Calculated properties

According to r2SCAN+rVV10, Br4 Cs2 I2 Th1 (I4/mmm) has a number of electrons in occupied 5p states per Cs atom of 6.0, a mean energy of the filled cesium 5p states measured from the valence band edge of -7.08 eV, a number of electrons in occupied 6d states per Th atom of 2.2, a number of electrons in occupied 5f states per Th atom of 0.7, a mean energy of the filled thorium 5f states measured from the valence band edge of -0.93 eV and a number of electrons in occupied 5p states per I atom of 5.4.
At the DFT (r2SCAN) level, Al2 Hf6 Ru1 (P-62m) shows a number of electrons in occupied 5d states per Hf atom of 3.0, a mean energy of the filled hafnium 5d states measured from the Fermi level of -1.73 eV, a number of electrons in occupied 4d states per Ru atom of 7.3, a mean energy of the filled ruthenium 4d states measured from the Fermi level of -2.76 eV, a number of electrons in occupied 3p states per Al atom of 2.4 and a mean energy of the filled aluminum 3p states measured from the Fermi level of -2.34 eV.
At the DFT (r2SCAN) level, Ca2Pd3Ga4Ge (P-4m2) shows a number of electrons in occupied 4s states per Ge atom of 1.3, a mean energy of the filled germanium 4s states measured from the Fermi level of -8.71 eV, a number of electrons in occupied 4p states per Ge atom of 2.9 and a mean energy of the filled germanium 4p states measured from the Fermi level of -3.71 eV.
At the r2SCAN+rVV10 level, Hg3 O2 Tl4 (C2/m) shows a number of electrons in occupied 5d states per Hg atom of 9.9, a mean energy of the filled mercury 5d states measured from the Fermi level of -6.82 eV, a number of electrons in occupied 6s states per Tl atom of 1.6, a mean energy of the filled thallium 6s states measured from the Fermi level of -4.88 eV, a number of electrons in occupied 6p states per Tl atom of 1.3 and a mean energy of the filled thallium 6p states measured from the Fermi level of -3.38 eV.